DFT results

r2SCAN+rVV10 run on In3AsS3 (Cm, No. 8), 300 K finished: median speed (heat carriers along the best direction) = 1.5 km/s, median lifetime (heat carriers along the best direction) = 13 ps
r2SCAN+rVV10 run on KNdGeS4 (P21), at 300 K finished: median speed (heat carriers along the best direction) = 1.7 km/s, median lifetime (heat carriers along the best direction) = 7.2 ps
r²SCAN run on Sm3BeCrS7 (P63, No. 173), 300 K finished: median speed (heat carriers along the best direction) = 2.1 km/s, median lifetime (heat carriers along the best direction) = 15 ps
r²SCAN run on Na2PtTeO6 (P-31c, No. 163), 300 K finished: median speed (heat carriers along the best direction) = 2.4 km/s, median lifetime (heat carriers along the best direction) = 10 ps
r2SCAN+rVV10 run on Sr3BiN (P63/mmc, No. 194), 300 K finished: median speed (heat carriers along the best direction) = 2.4 km/s, median lifetime (heat carriers along the best direction) = 5.2 ps
r²SCAN run on AgIrF5 (C2/c, No. 15), 300 K finished: median speed (heat carriers along the best direction) = 1.6 km/s, median lifetime (heat carriers along the best direction) = 0.81 ps
r2SCAN+rVV10 run on MnTa2S6 (C2/m, No. 12), 300 K finished: median speed (heat carriers along the worst direction) = 1.2 km/s, median lifetime (heat carriers along the worst direction) = 79 ps
r²SCAN run on BaPtRuO6 (P312, No. 149), 300 K finished: median speed (heat carriers along the worst direction) = 1.5 km/s, median lifetime (heat carriers along the worst direction) = 12 ps
r²SCAN run on Dy2OS2 (Pnma, No. 62), 300 K finished: median speed (heat carriers along the worst direction) = 1.8 km/s, median lifetime (heat carriers along the worst direction) = 34 ps